Simulation summary

1. amorphous W76Ni24: r²SCAN (remark: a learned potential made the glass; some cells are partly ordered) density of states N(EF) 0.74 per eV per atom, Sommerfeld constant from the bare density of states 2.0 ×10⁻⁴ k_B/K per atom
2. Fe10B4GaGe (space group I422): PBEsol+DMFT linear specific heat coefficient γ 248.0 mJ/(mol K²)
3. Au2Ba (space group I4_1/amd): r²SCAN formation energy relative to the convex hull 18 meV atom⁻¹, atomization energy per atom 3.76 eV atom⁻¹, electronic density of states at the Fermi level N(EF) 0.38 per eV per atom, bare electronic specific heat coefficient γ 2.67 mJ/(mol K²), mass density 10.11 g/cm3, ΔHf (incl. SOC) -0.788 eV atom⁻¹
4. IrRu2Ti3 (space group I4/mmm): PBEsol+DMFT linear specific heat coefficient γ 10.416 mJ/(mol K²)